First-principles data

formula & space group & case & theory & remark & result & experimental value \\
\hline
Cu(100) [Fm$\bar{3}$m]/ZnTiO$_{3}$(10$\bar{1}$4) [R$\bar{3}$] interface, coincidence cell 2 & - & - & r²SCAN+rVV10 with HSE06 band edges & this method failed a lab check: a barrier's change between two metals on one substrate & Schottky barrier Φ$_{n}$ 1.49 eV; Schottky barrier Φ$_{p}$ 3.27 eV & - \\
As2O3 & P21 & - & r²SCAN+rVV10 and r²SCAN & - & effective longitudinal optical phonon frequency 65 meV & - \\
trigonal tantalum niobium sulfide TaNb$_{5}$S$_{6}$ & P$\bar{3}$1m & - & MACE-MPA-0 (machine-learned potential) & without LO-TO splitting & highest optical phonon frequency at Γ 385 1/cm & - \\
orthorhombic Sr-Au-In compound SrAuIn$_{2}$ & Cmcm & - & r2SCAN meta-GGA & - & reflectance at 450 nm 61 %; reflectance at 550 nm 58 %; reflectance at 633 nm 55 %; reflectance at 650 nm 55 % & - \\
monoclinic AgPS$_{3}$ & C2/m & - & r²SCAN+SOC & - & intrinsic thermopower at 900 K with a scattering rate proportional to the density of states -621 μV/K & - \\
Cd4Se3S & Pmn21 & interstitial S, in the growth that favours it most & r²SCAN+rVV10 with HSE06 band edges & - & defect formation energy of the +2 charge state for E$_{F}$ at the valence band edge 1.20 eV; defect formation energy of the +1 charge state for E$_{F}$ at the valence band edge 1.04 eV; defect formation energy of the 0 charge state for E$_{F}$ at the valence band edge 1.43 eV; defect formation energy of the -1 charge state for E$_{F}$ at the valence band edge 3.79 eV; defect formation energy of the -2 charge state for E$_{F}$ at the valence band edge 5.36 eV & - \\
tetragonal Y-Ir-Zn compound YIr$_{4}$Zn$_{8}$ & I4/mmm & - & r2SCAN meta-GGA & - & Re ε$_{r}$ at 633 nm wavelength -4.5; ε″(633 nm) 7.8 & - \\
orthorhombic zinc tantalum oxide ZnTa$_{2}$O$_{6}$ & Pbcn & Ta self-interstitial & r²SCAN with HSE06 band edges & further charges may be stable & unpaired electron count at charge +5 0.00; unpaired electron count at charge +3 0.00; unpaired electron count at charge +2 1; unpaired electron count at charge 0 1; unpaired electron count at charge -1 0.00 & - \\
spurrite Ca$_{5}$Si$_{2}$O$_{11}$C & - & La dopant on a Ca site, site 4e at 0.04 0.06 0.26, in the growth that favours it most & r²SCAN with HSE06 band edges & - & defect formation energy with E$_{F}$ halfway between the VBM and CBM 0.34 eV & - \\
orthorhombic strontium calcium sulfide Sr$_{2}$CaS$_{3}$ & Immm & - & r²SCAN+rVV10 shifted to the HSE06 gap & - & long-wavelength index of refraction 2.09; high-frequency dielectric constant 4.39; real refractive index (589 nm) 2.17; Δn (long-wavelength limit) 0.002; birefringence at 589 nm 0.002; Abbe value 19 & - \\
monoclinic Pd$_{2}$Ni$_{2}$Zr$_{2}$HfAs$_{4}$ & Pm & - & r2SCAN meta-GGA & - & ρλ product along the least favorable axis 169 ×10⁻¹⁶ Ω m² & - \\
TiAs2O6F2 & P-3 & - & HSE06+D3 & - & lattice parameter a 5.201 Å; lattice constant c 6.694 Å; ρ 3.512 g/cm³; average distance from each atom to its closest neighbor 1.694 Å; mean shortest distance from F to any other atom 1.696 Å & - \\
hexagonal Y-Zr-Ga compound YZr$_{2}$Ga$_{6}$ & P6/mmm & - & r2SCAN meta-GGA & - & g(E$_{F}$) 0.29 per eV per atom & - \\
Tl3ErI6 & C2 & - & r²SCAN+rVV10 & 4f levels left out & E$_{hull}$ 32 meV atom⁻¹; ρ 5.83 g/cm³; DFT+SOC formation energy -0.993 eV per atom & - \\
orthorhombic titanium aluminum boride Ti$_{3}$AlB$_{4}$ & Pmmm & - & r2SCAN meta-GGA & - & E$_{form}$ -0.91 eV per atom & - \\
monoclinic P$_{4}$O$_{3}$S$_{6}$ (1 0 0) surface & P2$_{1}$/m & - & r²SCAN+rVV10 & - & surface energy per unit area 0.13 J/m2 & - \\
orthorhombic Sr-Pd-Pt compound Sr$_{2}$Pd$_{2}$Pt & Immm & - & r2SCAN meta-GGA & - & plasma energy 2.89 eV; root-mean-square Fermi velocity 5.28 ×10⁵ m/s; ρ$_{0λ}$ product 33.0 ×10⁻¹⁶ Ω m²; ω$_{p}$,min 2.31 eV; largest intraband plasma frequency 3.38 eV; product of resistivity and electron mean free path along the most favourable axis 24.4 ×10⁻¹⁶ Ω m² & - \\
orthorhombic gallium iridium sulfide GaIrS & Pmn2$_{1}$ & - & r2SCAN meta-GGA & signs depend on the cell's orientation & purely electronic Pockels coefficient r33 3.41 pm/V; purely electronic Pockels coefficient r51 0.65 pm/V; purely electronic Pockels coefficient r13 0.79 pm/V; purely electronic Pockels coefficient r23 -0.74 pm/V; purely electronic Pockels coefficient r42 -0.64 pm/V & - \\
BaTiO$_{3}$(110) [P4mm] on a Bi$_{2}$O$_{2}$Se(103) [I4/mmm] substrate & - & - & r²SCAN+rVV10 with HSE06 band edges & - & valence band discontinuity ΔE$_{v}$ (positive if higher in the film) -1.69 eV; conduction band discontinuity ΔE$_{c}$ (positive if higher in the film) 0.650 eV & - \\
rhombohedral yttrium copper fluoride YCuF$_{6}$ & R$\bar{3}$ & - & r2SCAN meta-GGA & - & magnetic moment per atom 0.00 μ_B/atom & - \\
SrCu2GeS4 & P3221 & - & r2SCAN meta-GGA & - & Cu NQCC (absolute value) 12.0 MHz; frequency of the uppermost Cu NQR line 6.58 MHz; zz component of the Ge electric-field-gradient tensor in its principal axis system -1.65 ×10²¹ V/m²; Ge-site field-gradient asymmetry parameter 0.71; Ge NQCC (absolute value) 7.83 MHz; frequency of the uppermost Ge NQR line 1.25 MHz & - \\
monoclinic mercury neptunium bromide HgNp$_{2}$Br$_{8}$ & C2/m & - & r²SCAN+rVV10 & - & E$_{form}$ -1.40 eV per atom & - \\
monoclinic magnesium gallium vanadium oxide MgGa$_{2}$V$_{3}$O$_{8}$ (1 0 0) surface & C2/m & terminated by V$_{2}$O$_{4}$ over Ga, from the bulk band edges & r2SCAN meta-GGA & - & E$_{vac}$ − E$_{CBM}$ 3.83 eV & - \\
KZrCl14 & P1 & - & r²SCAN+rVV10 & - & E$_{hull}$ 82 meV atom⁻¹; cohesive energy of the solid 2.60 eV per atom; ρ 2.20 g/cm³ & - \\
monolayer BiITe stacked on monolayer In2Se3-up & - & - & r²SCAN+rVV10 & - & binding energy between the layers 12.4 meV/Å²; separation between the two sheets 3.54 Å; potential step due to the interface dipole -0.154 eV & - \\
cubic SrSi$_{2}$ & - & - & r2SCAN meta-GGA & - & bulk modulus 64 GPa & bulk modulus 50.3 GPa (SrSi2 type) \\
Sr8Au3In4N5 & Immm & - & r2SCAN meta-GGA & - & ρλ product along the least favorable axis 504 ×10⁻¹⁶ Ω m² & - \\
Sr2PdGa3Sn4 & P-4m2 & - & r2SCAN meta-GGA & - & Sr 4d partial density of states at the Fermi level per eV per Sr atom 0.28; Pd 4d partial density of states at the Fermi level per eV per Pd atom 0.23; Ga 4s partial density of states at the Fermi level per eV per Ga atom 0.10; Ga 4p partial density of states at the Fermi level per eV per Ga atom 0.25; Sn 5s partial density of states at the Fermi level per eV per Sn atom 0.073; Sn 5p partial density of states at the Fermi level per eV per Sn atom 0.39 & - \\
hexagonal vanadium aluminum tin carbide V$_{4}$AlSnC$_{2}$ & P$\bar{6}$m2 & - & r2SCAN meta-GGA & - & Sn 5p electron count per atom (filled states) 2.8; C 2p electron count per atom (filled states) 3.3; C 2p-band center vs. E$_{F}$ (occupied states) -4.61 eV & - \\
monoclinic bismuth phosphide BiP$_{5}$ & P2$_{1}$/m & - & r2SCAN meta-GGA & - & bulk modulus 47 GPa & - \\
monoclinic Ga$_{2}$Ag$_{2}$TeS$_{3}$ & C2 & - & strained cells' levels (r²SCAN, without spin-orbit coupling) & - & conduction-band deformation potential 5.8 eV & - \\
monoclinic In$_{2}$Ag$_{2}$SeS$_{3}$ & C2 & at 300 K & r²SCAN+rVV10 & - & κ$_{ph}$ ∥ a 0.60 W/m-K; b-axis lattice thermal conductivity 0.45 W/m-K; lattice thermal conductivity κ$_{l}$ in the c direction 0.55 W/m-K & - \\